[r²SCAN] orthorhombic Ni₅Co₂V (space group Fmm2, #42): electrons per atom (filled shells, V 3d) = 3.9, band centre from the Fermi level (filled shells, V 3d) = -2.70 eV, electrons per atom (filled shells, Co 3d) = 7.7, band centre from the Fermi level (filled shells, Co 3d) = -2.94 eV, electrons per atom (filled shells, Ni 3d) = 8.8, band centre from the Fermi level (filled shells, Ni 3d) = -2.39 eV
[r²SCAN] CuIn2AsSe2 (space group I-4m2), -1.5% biaxial strain in the (001) plane: strain normal to the (001) plane = 1.882 %
[HSE06] tetragonal Nb₂S (space group P4/nmm, #129): calculated band gap = 0.00 eV
[HSE06] orthorhombic Ni₂LaSr₃O₈ (space group Amm2, #38): calculated gap of one spin = 2.91 eV
[HSE06] Sr2CdSbP (space group Cmc21): calculated least direct gap = 1.03 eV, calculated band gap with spin-orbit coupling = 0.96 eV, calculated least direct gap with spin-orbit coupling = 0.96 eV
[r²SCAN] rhombohedral Cu₂Co₂Ti₃Sb₄ (space group R3m, #160): density = 7.08 g/cm³, energy above competing phases = 32 meV/atom, cohesive energy = 4.21 eV/atom, states at Fermi level = 0.35 per eV per atom
[PBEsol] Hf2CS (space group R-3m): lowest optical phonon at the zone centre (negative if imaginary) = 137.4 cm⁻¹, resistivity from phonons at 300 K (in the basal plane) = 21.55 μΩ cm, resistivity from phonons at 300 K (along c) = 122.6 μΩ cm, electron-phonon coupling constant λ = 0.384, electrons' mean free path at 300 K = 8.096 nm
[PET-OMat-S (machine-learned potential)] tetragonal Au₅AgP (space group P4/mmm, #123): lowest optical phonon at the zone centre (negative if imaginary) = 47.53 cm⁻¹
[r²SCAN] La3AgSiS7 (space group P63), at 300 K: lattice thermal conductivity (a) = 1.6 W/(m K), lattice thermal conductivity (b) = 1.6 W/(m K), lattice thermal conductivity (c) = 3.7 W/(m K)
[HSE06] rhombohedral TaBa₃NaO₆ (space group R3̄c, #167), barium-on-sodium antisite (BaNa): transition level above valence band (+1/0) = 4.39 eV, transition level below conduction band (+1/0) = 0.53 eV, transition level above valence band (0/-1) = 4.82 eV
[HSE06] orthorhombic ScLa₃Se₄ (space group Cmmm, #65): calculated band gap = 0.00 eV
[revPBE+D3] chalcopyrite AgGaS2 (space group I-42d): elastic constant C33 = 73.5 GPa, elastic constant C44 = 5.2 GPa, elastic constant C66 = 29.6 GPa; vs measured: C33 75.8 GPa (tetragonal, single crystal, 298 K), C44 24.1 GPa (chalcopyrite, Brillouin scattering), C66 30.8 GPa (chalcopyrite, Brillouin scattering)
[r²SCAN] Zr3Cu (space group Cmcm): nearest neighbours (Zr–Cu) = 2.71 Å
[r²SCAN] cubic CuNiP (space group F4̄3m, #216): reflectance (450 nm) = 30 %, reflectance (550 nm) = 33 %, reflectance (633 nm) = 52 %, reflectance (650 nm) = 58 %
[r2SCAN+rVV10 with HSE06 band edges] F-43m InP(110) on P63/mmc K3Bi(10-10), fit 2: valence offset (film less substrate) = -1.32 eV, conduction offset (film less substrate) = -0.105 eV
[HSE06] AgPS (space group Pnma), at 4.5 GPa: volume = 19.6 Å³/atom